At the DFT-r2SCAN level, Hg3SSe2 (I-4m2) (on the lattice of Cd3SSe2) shows a minimum optical phonon frequency ω_min at the Γ point (imaginary modes negative) of 10.84 1/cm. At the r2SCAN+rVV10 level, a (001)-oriented Ta3Te2 surface (I4/mmm) (outermost layer Te, subsurface Ta) shows a surface energy σ of 0.25 J/m². According to DFT-r2SCAN, the Mössbauer signal from 155Gd nuclei in Ce2GdRu2 (C2/c) has a Gd Mössbauer isomer shift with respect to a source in SmPd3 of 0.16 mm/s, a Gd quadrupole coupling constant of 4.65 mm/s, a gadolinium electric field gradient (Vzz) of 10.6 ×10²¹ V/m² and a η of the EFG at Gd of 0.15. According to DFT-r2SCAN, HgCd2O3 (Imm2) (remark: without LO-TO splitting) has an ω_max(Γ) of 457 1/cm. At the DFT-r2SCAN level, Ti4CSb2 (Pbam) shows a volume-normalised absorption cross-section of a small spherical particle in water over 400–700 nm of 15 μm²/μm³ and a volume-normalised absorption cross-section of a small spherical particle in water over 700–1350 nm of 5.7 μm²/μm³. At the DFT-r2SCAN level, K3CeSc2S6 (C2/m) shows a magnetization M of 0.08 μB/atom. At the DFT-r2SCAN level, CoNi9Ge2 (P4/mmm) shows a density of electronic states at εF of 0.60 per eV per atom. According to DFT-HSE06, a (001)-oriented ordered Hf0.875Zr0.125O2 surface (I-4m2) (outermost layer 4 O, subsurface 4 Hf, from the bulk band edges) has a conduction band minimum below the vacuum level of 2.84 eV. According to r2SCAN+rVV10 shifted to the HSE06 gap, RaSrI4 (R-3m) has a lowest photon energy with direct absorption coefficient α_dir ≥ 1 μm⁻¹ of 4.95 eV, a calculated absorption onset relative to the band gap of 0.63 eV, a lowest photon energy with direct absorption coefficient α_dir ≥ 10 μm⁻¹ of 5.25 eV, a direct absorption coefficient at 589 nm of 0.00 per μm and an ideal solar cell efficiency η (thickness L = 0.5 μm, direct absorption) of 0.0 %. At the r2SCAN+rVV10 level, AuNbF10 (P-1) shows a bulk modulus B of 14 GPa. At the DFT-HSE06 level, Mg3FeO4 (C2/m) shows a calculated bandgap energy of 3.53 eV. According to r2SCAN+U, TiSnO4 (P-421m) has a volume per atom of 11.3 A^3/atom. At the r2SCAN+U level, Y4Cu2MnFeO10 (Pm) shows a rigidity modulus of 45 GPa and an elastic modulus (E) of 121 GPa. According to DFT-r2SCAN, La3Pd3Al8 (Immm) has an unscreened Drude plasma energy of 2.53 eV, a minimum Drude plasma frequency over polarization directions of 2.18 eV, a lowest plasmon energy of 13.44 eV, a plasmonic quality factor −ε1/ε2 at 633 nm of 0.08, a solar-weighted absorptance of an optically thick sample of 41 % and a VLT (10 nm film) of 19 %. At the HLE17 level, Sn3HfS3Se5 (P3m1) (+2% biaxial (0001) strain at constant perpendicular cell length) shows a threshold energy for strong absorption (10 per micrometer) of 1.933 eV, a 589 nm reflectivity of 32.17 %, a refractive index n (λ = 589 nm) of 3.485, an extinction coefficient k at 589 nm of 0.659, a refractive index n (λ = 193 nm) of 1.972 and an extinction coefficient k at 193 nm of 2.077. According to DFT-r2SCAN, MnIrZn2 (I4/mmm) has a Drude plasma frequency of 6.15 eV, an RMS Fermi velocity of 7.75 ×10⁵ m/s, a product of resistivity and mean free path of 10.6 ×10⁻¹⁶ Ω m², a minimum plasma frequency of 5.71 eV, a maximum plasma energy ħω_p of 6.93 eV and a ρλ product along the best axis of 8.89 ×10⁻¹⁶ Ω m².